[HSE06+SOC] BaSr2As4 (Fdd2): S (undoped, τ ∝ 1/DOS, 600 K) = -908 uV/K, S (undoped, τ ∝ 1/DOS, 900 K) = -608 uV/K